Calculated properties

SrMg30TiO32 (P4/mmm, No. 123) / r²SCAN+U / mean Bader basin volume (Sr) 13.1 Å³ / mean Bader basin volume (Mg) 4.5 Å³ / mean Bader basin volume (Ti) 9.6 Å³ / mean Bader basin volume (O) 14.3 Å³